Calculated properties

IrPCl2 (P3m1)
functional: r2SCAN + spin-orbit coupling
valence-band spin-splitting energy: 420 meV
conduction-band spin splitting: 110 meV